Calculated properties

Within DFT (PBEsol), Ba<sub>2</sub>Bi<sub>2</sub>O<sub>2</sub>Se<sub>3</sub> in C2/m is found to have a B<sub>0</sub> of 42 GPa. KDy<sub>2</sub>CuO<sub>4</sub> in P-3m1 was studied in r2SCAN+U, where its B<sub>0</sub> equals 103 GPa. Within DFT (PBEsol), RbAuH2 in R-3m is found to have a B<sub>0</sub> of 11 GPa. La<sub>4</sub>Ru in I4<sub>1</sub>/amd was studied in r2SCAN meta-GGA, where its B<sub>0</sub> equals 31 GPa. ZrNi<sub>4</sub>Al<sub>8</sub> in I4/mmm was studied in r2SCAN meta-GGA, where its B<sub>0</sub> equals 147 GPa. Within r2SCAN meta-GGA, Mn2Pt3Cu3 in Pmmm is found to have a B<sub>0</sub> of 180 GPa. Within DFT (PBEsol), TiAl in P-6m2 is found to have a B<sub>0</sub> of 112 GPa. Experimentally, TiAl (γ, P4/mmm) has a bulk modulus of 111 GPa. Within PET-MAD-S 1.6 (machine-learned potential), RuRh<sub>3</sub> in I4/mmm is found to have a B<sub>0</sub> of 255 GPa.